First-principles data

When TaNb6Ir (space group Pm-3, No. 200) is calculated with r2SCAN, the imaginary part of the interband dielectric function at 0.5 eV is 146, the imaginary part of the interband dielectric function at 0.75 eV is 89, the imaginary part of the interband dielectric function at 1 eV is 60, the imaginary part of the interband dielectric function at 1.25 eV is 49, the imaginary part of the interband dielectric function at 1.5 eV is 36 and the imaginary part of the interband dielectric function at 2 eV is 36.